Computed values

PBE predicts that hafnium molybdenum titanium oxide (HfMoTiO₆) in Imm2 has a unit-cell volume (Z = 2) of 183.5 Å³ and a volume per atom of 10.20 Å³.
HSE06 predicts that TiTa₅Al₂ intermetallic in P4̄m2 has a unit-cell volume (Z = 1) of 137.8 Å³ and a volume per atom of 17.23 Å³.